Q: What does hybrid DFT (HSE06) give for LiCl5 (Cm)?
A: The calculated direct band gap is 3.49 eV and the bandgap calculated with spin–orbit coupling (SOC) is 3.39 eV.

Q: What does HSE06+SOC give for electron carriers in Bi₂MgS₄ (C2/m, #12)?
A: The thermoelectric power (TEP) at 900 K with doping of 1e+18 per cubic centimetre is -645 μV/K, the thermoelectric power (TEP) at 900 K with doping of 1e+19 per cubic centimetre is -446 μV/K, the thermoelectric power (TEP) at 900 K with doping of 1e+20 per cubic centimetre is -249 μV/K and the thermoelectric power (TEP) at 900 K with doping of 1e+21 per cubic centimetre is -76 μV/K.

Q: What does DFT-PBEsol give for Cu₂PbGeCl₆ (R3̄, #148)?
A: The hole effective mass (harmonic mean over directions) is 1.583 mₑ, the arithmetic mean of the Voigt and Reuss shear moduli is 8.36 GPa, the isotropic Young's modulus in the Voigt–Reuss–Hill (VRH) scheme is 23.31 GPa, the VRH Poisson's ratio is 0.394 and the v_L (polycrystal) is 3.398 km/s.

Q: What does DFT-PBEsol give for ordered Sc₀.₅Ga₀.₅N (P4/nmm, #129) (in the unit cell of ScInN₂) (remark: doubtful: a control may not isolate what it is meant to, or may not be quite as described)?
A: The calculated lowest direct band-gap energy E_dir is 0.615 eV.

Q: What does r2SCAN+SOC give for AgInHfS₄ (Imma, #74)?
A: The SOC-induced valence-band spin splitting is 0.00 meV, the valence-band spin-splitting coefficient α is 0.00 eV Å, the spin splitting of the conduction band is 0.00 meV and the conduction-band spin-splitting coefficient α is 0.00 eV Å.

Task: estimate the PBEsol+SOC result for A15 V₃Sn (Pm3̄n, #223) (uniaxial strain ε = -1.5% along [110]).
Answer: calculated bandgap 0.0 eV
Experimentally, unstrained V3Sn (A15, Pm-3n) has a band gap of 0 eV (a metal, no gap).

Q: What does DFT (r2SCAN) give for Ba₂Zn₂As₂O (P6₃/mmc, #194) (remark: without LO-TO splitting)?
A: The highest Γ-point phonon frequency is 457 cm^-1.

Task: estimate the PBE0 result for Si_Zn-Cu_Zn in wurtzite ZnO.
Answer: pairing energy for Cu_Zn× + Si_Zn•• ⇌ (Cu_Zn–Si_Zn)•• (isolated defects minus complex) 0.22 eV

Q: What does DFT (r2SCAN) give for Ag₃Mg₄Mo₆O₂₄ (P1̄, #2)?
A: The second-order elastic constant C24 is -8.9 GPa, the second-order elastic constant C25 is -1.0 GPa, the second-order elastic constant C26 is -9.0 GPa, the second-order elastic constant C34 is -6.3 GPa, the second-order elastic constant C35 is 1.9 GPa and the second-order elastic constant C36 is -3.6 GPa.

Q: What does SevenNet-l3i5 (machine-learned potential) give for InSiO₃ (P3̄1m, #162)?
A: The bulk modulus K is 101 GPa.

Task: estimate the DFT (r2SCAN) result for LiZn₂GaSe₄ (I4̄2m, #121).
Answer: Pugh's ratio B/G 2.10, P-wave velocity V_P 4.25 km/s, sound velocity v_T (shear mode) 2.29 km/s, Debye sound velocity v_D 2.56 km/s, Debye temperature (Θ_D) 268 K and theoretical minimum κ_L 0.61 W m-1 K-1

Q: What does hybrid DFT (HSE06) give for high-temperature BaSiO₃?
A: The calculated bandgap is 6.5 eV.

Task: estimate the DFT (r2SCAN) result for Ti₇O₉N₂ (C2/m, #12).
Answer: net magnetic moment μ 0.0 μB per atom

Task: estimate the r2SCAN+rVV10 result for Fe₃Al₂Si₄ (010)/SiTe₂ (011̄1).
Answer: work of separation per unit area 1.98 J/m^2, shortest interatomic distance across the interface 2.27 Å and ΔΦ (film relative to the substrate) -0.92 eV

Q: What does r2SCAN+rVV10 give for BaSrCuAl (R3m, #160)?
A: The exfoliation energy (E_exf) is 33.5 meV Å⁻², the per-atom exfoliation energy is 141 meV per atom, the monolayer density of states at the Fermi level is 0.31 per eV per atom, the vacuum level shift ΔE_vac across the layer is 0.04 eV and the out-of-plane distance between a layer's outermost nuclei is 4.07 Å.

Q: What does DFT (r2SCAN) give for Y4Mg (R-3m)?
A: The DOS at the Fermi level is 0.79 per eV per atom.

Q: What does r2SCAN+SOC give for electron carriers in AuScSnTe₃ (P2₁/m, #11) (remark: The undoped crystal's own electrons and holes change the coefficient by 10 μV/K or more up to 10¹⁸ per cm³ at 300 K, up to 10¹⁹ at 600 K and up to 10²⁰ at 900 K, and the second set's often at heavier doping and lower temperature too. Those values, of which some even have their sign reversed, hang on the gap, and on giving electrons and holes the same relaxation time. r2SCAN usually makes a gap too narrow. HSE06 gives these bands a gap of 0.54 eV)?
A: The maximum PF/τ at 300 K is 13 ×10¹⁰ W/(m K² s), the maximum PF/τ at 600 K is 31 ×10¹⁰ W/(m K² s) and the maximum PF/τ at 900 K is 42 ×10¹⁰ W/(m K² s).

Q: What does r2SCAN with HSE06 band edges give for the Si_Mg defect in olivine-type Mg₂SiSe₄ (Wyckoff site 4a, x = 0, y = 0, z = 0)?
A: The no-phonon line energy for electron trapping by the defect in charge state +1 is 1.76 eV, the Franck–Condon shift for electron capture at charge +1 is 0.48 eV, the ⟨ħω⟩ (e⁻ capture, initial q = +1) is 26 meV, the lower bound on the HR factor for electron capture at charge +1 is 18.9, the classical CC-diagram barrier to nonradiative electron trapping by a defect of charge +1 is 0.85 eV and the emission maximum assuming radiative electron capture by a center of charge +1 is 1.28 eV.

Q: What does r2SCAN+D3(BJ) give for In substituting for Ge in GeSe2 (I-42d) (1 in 16)?
A: The energy of substitution is 0.2 eV.

Q: What does DFT (r2SCAN) give for Zr₃NiN (Cmcm, #63)?
A: The mean net atomic charge of Zr from Bader analysis is 1.33 e, the mean net atomic charge of Ni from Bader analysis is -2.03 e and the mean net atomic charge of N from Bader analysis is -1.95 e.

Task: estimate the BEEF-vdW result for HfZrSi (Ima2, #46).
Answer: electronic DOS in a window of about ±0.2 eV centered on the Fermi energy 0.455 states/eV per atom

Task: estimate the a dielectric-dependent hybrid+SOC result for SrHfO3/LaScO3 on LaGa0.5In0.5O3(001) (remark: this method failed a lab check: barrier for electrons).
Answer: CBM of the second layer relative to the first layer 0.364 eV

Q: What does r2SCAN+rVV10 give for YbPo (Fm3̄m, #225)?
A: The modulus of rigidity is 27.5 GPa, the Young's modulus E is 66.9 GPa, the ν is 0.22, the density is 9.65 g/cc, the bulk modulus (K) is 39.4 GPa and the elastic anisotropy (universal index) is 1.2.

Q: What does r2SCAN+rVV10 give for non-crystalline Ge₁₁S₈Se₈₁ (remark: a learned potential made the glass; this method failed its lab check; its conductivities tend to be low)?
A: The thermal conductivity at 100 K from Allen-Feldman theory is 0.116 W m-1 K-1, the thermal conductivity at 150 K from Allen-Feldman theory is 0.122 W m-1 K-1, the thermal conductivity at 200 K from Allen-Feldman theory is 0.124 W m-1 K-1, the thermal conductivity at 250 K from Allen-Feldman theory is 0.125 W m-1 K-1, the thermal conductivity at 400 K from Allen-Feldman theory is 0.126 W m-1 K-1 and the thermal conductivity at 500 K from Allen-Feldman theory is 0.126 W m-1 K-1.